First-principles data

1. Mg3TeSe2 [Cmc21]: evGW0 from r²SCAN E_g^dir (evGW₀) 4.45 eV
2. In7P2As3Sb2 [R3m, No. 160], -2.25% strain along the [1-100] axis, no transverse cell relaxation: PBE0+SOC calculated band-gap energy 0.26 eV